With MACE-MPA-0 (machine-learned potential), we obtain for YRhAuCd [Pmmm] a volume of the unit cell (Z = 1) of 78.28 Å³.
With LDA, we obtain for tin(IV) sulfide [P6_3/mmc] a unit cell volume of 123.8 Å³ and a number of formula units Z of 2.
With PBE, we obtain for Pt4BiSb7 [R3] a unit-cell volume (hexagonal axes, 36 atoms) of 857.9 Å³.
Calculations on Pt3Ag [C2/m] with HSEsol yield a volume of the conventional unit cell (8 atoms) of 121.2 Å³.
With r2SCAN+rVV10, we obtain for ditantalum silicide [Pnma] a conventional cell volume of 193.4 Å³, a number of formula units Z of 4 and a volume per atom of 16.12 Å³.
Calculations on Rb2K2ZrPo4 [P-42c] with r2SCAN yield a unit cell volume of 3424 Å³ and a number of atoms in the cell of 72.
Calculations on Pb2TeS [P-4m2] with PET-OMat-S (machine-learned potential) yield a unit cell volume of 168.6 Å³ and a number of formula units Z of 1.
With HSE06, we obtain for Ba3GeO5 [P-43m] a cell volume (Z = 1) of 172.2 Å³ and a volume per atom of 19.14 Å³.
Calculations on VNbO4 [P2_1/c] with PET-OMat-S (machine-learned potential) yield a volume of the conventional unit cell (12 atoms) of 128.1 Å³.
Calculations on ordered Ga0.2Al0.8N [Imm2] with r2SCAN yield a unit-cell volume (20 atoms) of 212.2 Å³.
Calculations on Fe2CoPd [P4/mmm] with PBEsol yield a volume of the conventional unit cell of 48.24 Å³ and a number of formula units Z of 1.
With HSE06, we obtain for MgZrN2 [Pnma] a unit cell volume (Z = 4) of 210.9 Å³.